We ran GGA-PBEsol on RbBiSTe [R3m, #160] and found that its direction-averaged n(0) is 3.137.
We ran r2SCAN+rVV10 on Ba2Ag3ZnSb4 [P-4m2, #115] and found that its Ba 5d partial density of states at the Fermi level per eV per Ba atom is 0.11, its Ag 4d partial density of states at the Fermi level per eV per Ag atom is 0.035, its Zn 3d partial density of states at the Fermi level per eV per Zn atom is 0.002, its Sb 5s partial density of states at the Fermi level per eV per Sb atom is 0.023 and its Sb 5p partial density of states at the Fermi level per eV per Sb atom is 0.23.
We ran r2SCAN meta-GGA on the (0001) facet of Ca2Al3Si [R-3m, #166] and found that its workfunction is 2.8 eV.
We ran r2SCAN meta-GGA on K2Pt(CN)6 [P-31m] and found that its energy above the hull (EAH) is 193 meV per atom, its cohesive energy Ec is 5.47 eV per atom, its volumetric mass density is 2.23 g/cc and its SOC-corrected formation energy is -0.015 eV per atom.
When AlIn2Se3 [P1] (+1.2% uniaxial strain along [010]) is calculated with SevenNet-0+D3(BJ) (machine-learned potential), the energy relative to the unstrained structure is 0.725 meV per atom and the axial stress under uniaxial loading (tensile positive) is 0.682 GPa.
When the (110) surface of AgPtGaO4 [Imma] (ending in half a plane of Ag over 2 O) is calculated with r2SCAN meta-GGA, the E_surf is 1.2 J/m^2.
When SrAg2RhF8 [P2/m, #10] is calculated with r2SCAN meta-GGA, the electric field gradient (EFG) Vzz at silver nuclei is 4.36 ×10²¹ V/m², the ηQ(Ag) is 0.52, the electric field gradient (EFG) Vzz at strontium nuclei is 6.45 ×10²¹ V/m², the ηQ(Sr) is 0.28, the magnitude of e²qQ/h at the Sr site is 47.6 MHz and the highest zero-field quadrupole resonance frequency of the Sr nuclei is 7.88 MHz.
We ran GGA-PBEsol on rh-In2O3 (remark: doubtful) and found that its ε(0) is 13.
We ran r2SCAN+rVV10 with HSE06 band edges on SnO2(110)/Mg2Ge(110) and found that its Ev(SnO2) - Ev(Mg2Ge) is -3.53 eV and its Ec(SnO2) - Ec(Mg2Ge) is -1.10 eV.
When Rb2CaEuBi2 [P-4m2, #115] is calculated with r2SCAN+rVV10, the electric field gradient (EFG) Vzz at rubidium nuclei is 0.33 ×10²¹ V/m², the ηQ(Rb) is 0.43, the magnitude of e²qQ/h at the Rb site is 1.07 MHz, the highest zero-field quadrupole resonance frequency of the Rb nuclei is 0.552 MHz, the electric field gradient (EFG) Vzz at calcium nuclei is 1.39 ×10²¹ V/m² and the ηQ(Ca) is 0.00.
When PbSn2I6 [R-3m, #166] is calculated with r2SCAN+rVV10, the m*_DOS (electrons) is 0.53 m_0, the Nc at room temperature is 9.7e+18 cm^-3, the energy offset of the second conduction band from the first is 0.09 eV, the hole mass is 2.6 m_0, the valence band DOS mass is 2.0 m_0 and the VB effective density of states at room temperature is 7.3e+19 cm^-3.
We ran r2SCAN meta-GGA on HfCrRuAl [F-43m, #216] and found that its Voigt-Reuss-Hill Poisson ratio ν_VRH is 0.240, its speed of sound (longitudinal, polycrystalline) is 5.679 km/s, its speed of sound (shear waves, polycrystal) is 3.322 km/s and its ΘD (elastic) is 440.2 K.